DFT results

Mn2Fe(CN)6 [No. 162], interstitial Ca atom / r²SCAN / change in the cell's net magnetic moment due to a single calcium interstitial: 2 μB